Calculated properties

1. In4AsP2Sb (I-42m): GFN1-xTB (tight binding) unit cell volume 457.3 Å³, number of atoms in the cell 16
2. Pd₅Ag₃ (#65): r2SCAN+rVV10 unit cell volume (16 atoms) 247.6 Å³, volume per atom 15.47 Å³
3. CuCr4VS8 (F-43m): DFT-r2SCAN unit cell volume 991.8 Å³, number of atoms in the cell 56
4. HfTiMoPd (#99): optB88-vdW unit cell volume (4 atoms) 68.13 Å³
5. Pd₂MgNiO₄ (#12): PET-OMat-S (machine-learned potential) unit cell volume (Z = 2) 184.8 Å³
6. Cs₄Pd₂Te₃Se (#6): r2SCAN+D3(BJ) unit cell volume (10 atoms) 360.6 Å³, volume per atom 36.06 Å³
7. Cd₃Zn₃S₂Te₄ (#8): DFT-HSE06 unit cell volume 689.9 Å³, number of formula units Z 2
8. Pb₂HfTiO₆ (#25): SevenNet-0 (machine-learned potential) unit cell volume 139.7 Å³, number of atoms in the cell 10
9. BaScAuTe₃ (#11): PET-OMAD-S (machine-learned potential) unit cell volume (Z = 2) 356.8 Å³, volume per atom 29.73 Å³
10. Er₄PdHg (#216): r2SCAN+rVV10 unit cell volume 2373 Å³, number of atoms in the cell 96
11. SrCa₂F₆ (#162): vdW-DF3-opt2 unit cell volume (Z = 1) 151.1 Å³
12. strontium magnesium tungstate (#87): DFT-PBE unit cell volume (Z = 2) 256.7 Å³